chalcopyrite cadmium silicon phosphide
functional: PET-OMAD-S (machine-learned potential)
volume of the unit cell: 334.7 Å³
number of atoms in the cell: 16

Ac3Cu2GaO9 in P-3m1
functional: DFT (r2SCAN)
unit-cell volume (15 atoms): 181.8 Å³
volume per atom: 12.12 Å³

TiNbRu3Al3 in Pmm2
functional: DFT (r2SCAN)
volume of the conventional unit cell (8 atoms): 118.3 Å³

KPb4LaF12 in Cmmm
functional: DFT (r2SCAN)
cell volume V (36 atoms): 619.2 Å³